Simulation summary

Crystal  Space group  System  Functional  Remark  Result
hexagonal LiO  P63/mmc  -0.8% biaxial strain in the (0001) plane  HSE06+BSE  -  binding energy Eb of the lowest-energy direct exciton 2.525 eV; optical gap (lowest bright exciton) 3.538 eV
LaCeTi2O6  #31  -  r2SCAN+U shifted to the HSE06 gap  -  long-wavelength refractive index 2.35; ion-clamped dielectric constant 5.52; refractive index at 589 nm 2.90; static electronic birefringence 0.064; direct absorption onset at α = 1 μm⁻¹ 2.06 eV
Sc6Ru5Pt  Cmmm  -  DFT (r2SCAN)  -  σ_abs/V for a small spherical nanoparticle in water at λ = 400–700 nm 16 μm²/μm³; σ_abs/V for a small spherical nanoparticle in water at λ = 700–1350 nm 8.7 μm²/μm³
Co4Sc3GaCr4O16  #3  (001)-oriented surface  DFT (r2SCAN)  -  surface ionization energy 4.54 eV
KCuFeCl5  #15  -  hybrid DFT (HSE06)  -  highest Fe on-site moment magnitude within atom-centered spheres 3.55 Bohr magnetons; highest Cu on-site moment magnitude within atom-centered spheres 0.61 Bohr magnetons; highest Cl on-site moment magnitude within atom-centered spheres 0.12 Bohr magnetons
DyCuSn  P63/mmc  electrons  hybrid DFT (HSE06)  -  thermoelectric power at room temperature and a carrier density of 1e+18 cm⁻³ -3 uV/K; thermoelectric power at room temperature and a carrier density of 1e+19 cm⁻³ -3 uV/K; thermoelectric power at room temperature and a carrier density of 1e+20 cm⁻³ -3 uV/K; thermoelectric power at room temperature and a carrier density of 1e+21 cm⁻³ -3 uV/K
amorphous 83TiO2·17ZrO2  -  -  r2SCAN+rVV10  a learned potential made the glass; this method failed its lab check; its conductivities tend to be low  600 K thermal conductivity by the Allen-Feldman (AF) method 1.45 W/m·K
YPtZn11  C2/m  -  DFT (r2SCAN)  -  shear modulus G 47.0 GPa; Young's modulus (Y) 122 GPa; ν 0.30; mass density 8.39 g/cm^3; bulk modulus under hydrostatic loading 104 GPa; universal anisotropy 0.43